DFT results

## Sr3O(CO4) (I4/mcm), interstitial Li
HSE06 results
remark: further charges may be stable
transition level above valence band (+1/0): 5.56 eV
transition level below conduction band (+1/0): 1.02 eV